Simulation summary

niobium chromium boride NbCrB3 [C2/m], m/n superlattice, m = 2, n = 2 by DFT-PBEsol → average distance between Cr and its 7 nearest neighbours 2.285 Å, average distance between Nb and its 7 nearest neighbours 2.348 Å